First-principles data

ordered Hf0.5Zr0.5Se0.5S2.5 (space group Pm), at 600 K
functional: r2SCAN+rVV10
median group velocity of heat-carrying phonons along the direction of highest thermal conductivity: 2.4 km/s
κ-weighted median phonon lifetime for transport along the most conductive direction: 11 ps

C12H9GdN2O8 (space group Cc)
functional: r2SCAN+rVV10
net spin moment: 0.22 μB/atom

RbBiSiS4 (space group P21/c)
functional: r2SCAN shifted to the HSE06 gap + spin-orbit coupling
calculated onset–gap separation (E_onset − E_gap): 0.15 eV
optical absorption edge at 10 μm⁻¹ (direct transitions only): 2.63 eV
direct contribution to the absorption coefficient at 589 nm: 0.00 per μm
η_max of an ideal 0.5 μm thick solar cell (direct transitions only): 13.1 %

K3CaHP2O8 (space group C2/m), neutral helium in an interstitial position (He_i), 30-atom cell, from the pure elements
functional: r2SCAN+D4
remark: doubtful
energy of formation: 0.34 eV